Crystal  Space group  Functional  Result
Nb2S3Se  P3m1  GFN1-xTB (tight binding)  volume of the conventional unit cell (6 atoms) 99.02 Å³; volume per atom 16.50 Å³
Ba4Cd3O4S3  R3m  DFT-r2SCAN  volume of the unit cell (hexagonal axes, Z = 3) 1018 Å³; volume per atom 24.23 Å³
CuAu-I-type Ga2AsSb  -  DFT-r2SCAN  cell volume 102.9 Å³; number of atoms in the cell 4
Ca(OH)2·H2O  Pmc2_1  r²SCAN+rVV10  unit cell volume (Z = 2) 130.4 Å³; volume per atom 8.150 Å³
Heusler YPd2In  -  DFT-PBE  volume of the unit cell (16 atoms) 314.9 Å³
Sn5Ge3  P-43m  DFT-PBE  cell volume (8 atoms) 254.4 Å³
cryolite-type Na3YCl6  P2_1/c  DFT-PBE  volume of the conventional unit cell 526.0 Å³; number of atoms in the cell 20
Na3Y(CO3)3  Ama2  DFT-r2SCAN  unit cell volume (64 atoms) 753.3 Å³
HfTiS4  P-3m1  r²SCAN+rVV10  cell volume 124.8 Å³; number of atoms in the cell 6; volume per atom 20.81 Å³
V4W  R-3m  optB88-vdW  conventional cell volume (hexagonal axes, Z = 3) 207.6 Å³; volume per atom 13.84 Å³
IrOs2O6  P4_2/mnm  DFT-r2SCAN  cell volume 191.5 Å³; number of formula units Z 2
RbAsO2  Pbcm  DFT-r2SCAN  cell volume (Z = 4) 318.2 Å³